Computed values

According to DFT-LDA, Ir3SiGe (space group P2/m) (1 + 1 superlattice) has a density of states within about 0.4 eV of the Fermi level of 0.250 states/eV per atom.
At the r2SCAN meta-GGA level, orthorhombic AuCuPd2V6 (space group Amm2, No. 38) shows a density of states within about 0.4 eV of the Fermi level of 0.842 states/eV per atom, a highest zone-centre vibration of the computed cell of 320.2 cm⁻¹ and an energy of mixing from V3PdCu and V3PdAu in the I4mm structure of 12.19 meV/atom.
According to DFT-LDA, V_N (q = 0) (site 2 of 2) in monoclinic Ti8C2N3 (space group C2/m, No. 12) (supercell size: 26 atoms) has a density of states within about 0.4 eV of the Fermi level of 0.625 states/eV per atom.
At the r2SCAN meta-GGA level, Na_Nb in trigonal NbS (niobium monosulfide) (space group P3m1, No. 156) (substitution level 1/18) shows a density of states within about 0.4 eV of the Fermi level of 0.547 states/eV per atom.
At the DFT (PBEsol) level, tetragonal PbMgCs2As2 (space group P-4m2, No. 115) shows a density of states within about 0.4 eV of the Fermi level of 0.217 states/eV per atom.
At the r2SCAN meta-GGA level, tetragonal CoSc2Mg2 (space group I4/mmm, No. 139) shows a density of states within about 0.4 eV of the Fermi level of 0.405 states/eV per atom, a spin polarisation near the Fermi level of 19.93 % and a largest spin moment on one atom of 1.456 μB.
At the r2SCAN meta-GGA level, Vac_V (q = 0) in orthorhombic VAg2BaS4 (space group I222, No. 23) (supercell size: 32 atoms) shows a density of states within about 0.4 eV of the Fermi level of 0.322 states/eV per atom, a spin polarisation near the Fermi level of 13.99 %, a net spin moment of the cell of 0.746 μB and a largest spin moment on one atom of 0.781 μB.
At the rev-vdW-DF2 level, trigonal SnW2TaS8 (space group P3m1, No. 156) (under uniaxial strain of +2% in the [11-20] direction) shows a density of states within about 0.4 eV of the Fermi level of 0.230 states/eV per atom, an energy relative to the unstrained cell of 3.900 meV/atom and a uniaxial stress, positive in tension of 3.291 GPa.
According to DFT (PBEsol), monoclinic RuZrSi (space group P21/m, No. 11) has a density of states within about 0.4 eV of the Fermi level of 0.634 states/eV per atom and an energy relative to the P-62m structure of 63.41 meV/atom.
According to DFT-LDA, Cd_Al (4-fold site) in orthorhombic AlLa (space group Cmcm, No. 63) (12.5% Cd-doped) has a density of states within about 0.4 eV of the Fermi level of 0.723 states/eV per atom.
At the DFT (PBEsol) level, IrAlO4 (space group Cmmm) shows a density of states within about 0.4 eV of the Fermi level of 0.449 states/eV per atom and an energy relative to the I41md order of 52.80 meV/atom.
At the DFT (PBEsol) level, monoclinic LuY2La3Se3S3 (space group Cm, No. 8) shows a density of states within about 0.4 eV of the Fermi level of 0.461 states/eV per atom, a shear modulus (Hill average) of 41.99 GPa, a Young's modulus (Hill average) of 108.6 GPa, a highest zone-centre vibration of the computed cell of 299.1 cm⁻¹, an energy of mixing from LaYSeS and LaLuSeS in the R3m structure of 1.209 meV/atom and a Poisson's ratio (Hill average) of 0.293.
At the DFT (PBEsol) level, tetragonal Cu2Ir4TiZr (space group P4/mmm, No. 123) (external pressure of 6 GPa) shows a density of states within about 0.4 eV of the Fermi level of 0.695 states/eV per atom.
According to DFT (PBEsol), orthorhombic Pd4Y3As4 (space group Immm, No. 71) has a density of states within about 0.4 eV of the Fermi level of 0.407 states/eV per atom.
According to r2SCAN meta-GGA, Zn_Ga (site 1 of 4) in monoclinic Ga4N2PAs (space group Pm, No. 6) (substitution level 1/16) has a density of states within about 0.4 eV of the Fermi level of 0.118 states/eV per atom.
At the DFT-LDA level, rhombohedral TaSeS (space group R-3m, No. 166) (2/2 superlattice) shows a density of states within about 0.4 eV of the Fermi level of 0.498 states/eV per atom.
At the r2SCAN meta-GGA level, Ga6NPSb4 (space group Pmm2) shows a density of states within about 0.4 eV of the Fermi level of 0.086 states/eV per atom and a highest zone-centre vibration of the computed cell of 574.2 cm⁻¹.
According to r2SCAN meta-GGA, orthorhombic Al2ZrZn3Ir6 (space group Immm, No. 71) (under biaxial strain of +1.5% in the (100) plane, other dimensions fixed) has a density of states within about 0.4 eV of the Fermi level of 0.226 states/eV per atom, an energy relative to the unstrained cell of 10.43 meV/atom and a mean in-plane stress, positive in tension of 7.516 GPa.
At the optPBE-vdW level, P_B in hexagonal Pt3B (space group P6322, No. 182) (substitution level 1/6) shows a density of states within about 0.4 eV of the Fermi level of 0.486 states/eV per atom.
At the DFT (PBEsol) level, Se substituting for As in Al3N2As (space group I-4m2) (under -0.75% of biaxial strain in the (001) plane (on the ordered crystal's own axes), 20% Se) shows a density of states within about 0.4 eV of the Fermi level of 0.115 states/eV per atom.
According to DFT-LDA, orthorhombic ReWMoNbSe8 (space group Pmm2, No. 25) (+0.75% (010) biaxial strain) has a density of states within about 0.4 eV of the Fermi level of 0.412 states/eV per atom.
According to MN15-L, Ni_Al in C16 CuAl2 (25% Ni-doped) has a density of states within about 0.4 eV of the Fermi level of 0.394 states/eV per atom.
At the HSE06 hybrid DFT level, orthorhombic Sc5Sb4Bi (space group Immm, No. 71) shows a density of states within about 0.4 eV of the Fermi level of 0.128 states/eV per atom.
According to r2SCAN meta-GGA, rhombohedral AgMoCl6 (space group R-3, No. 148) has a density of states within about 0.4 eV of the Fermi level of 0.412 states/eV per atom, a spin polarisation near the Fermi level of 98.47 % and a largest spin moment on one atom of 1.014 μB.
According to HSE06 hybrid DFT, V_Al (q = 0) in hexagonal AlFe3Y2 (space group P63/mmc, No. 194) (supercell size: 36 atoms) (remark: doubtful: the cells may be in different spin or electronic states, so their differences needn't come from the stated change) has a density of states within about 0.4 eV of the Fermi level of 0.590 states/eV per atom, a spin polarisation near the Fermi level of -29.31 %, a net spin moment of the cell of 39.11 μB and a largest spin moment on one atom of 2.852 μB.
At the BEEF-vdW level, monoclinic Al4ZrHf7 (space group Cm, No. 8) shows a density of states within about 0.4 eV of the Fermi level of 0.712 states/eV per atom and an energy of mixing from Zr2Al and Hf2Al in the P-62m structure of 2.711 meV/atom.
According to HSEsol, P_N (site 1 of 3) in hexagonal Nb4Ta2CN5 (space group P-6m2, No. 187) (substitution level 1/20) has a density of states within about 0.4 eV of the Fermi level of 0.221 states/eV per atom.
According to HISS, monoclinic Pt2Ir (space group C2/m, No. 12) has a density of states within about 0.4 eV of the Fermi level of 0.873 states/eV per atom.
At the r2SCAN meta-GGA level, Ge substituting for Si in Hf3Si (space group Pm-3n) (25% Ge) shows a density of states within about 0.4 eV of the Fermi level of 0.986 states/eV per atom.
According to optB88-vdW, GeSi5C5Sn (space group P3m1) (at 10 GPa) has a density of states within about 0.4 eV of the Fermi level of 0.109 states/eV per atom.
At the optPBE-vdW level, Hg_Zn in rhombohedral AlZn3Mg2 (space group R-3m, No. 166) (substitution level 1/12) shows a density of states within about 0.4 eV of the Fermi level of 0.349 states/eV per atom.
According to DFT (PBEsol), tetragonal Au3AgPd20 (space group I4/mmm, No. 139) (under uniaxial strain of +2.4% in the [110] direction) has a density of states within about 0.4 eV of the Fermi level of 1.461 states/eV per atom, an energy relative to the unstrained cell of 2.122 meV/atom and a uniaxial stress, positive in tension of 1.956 GPa.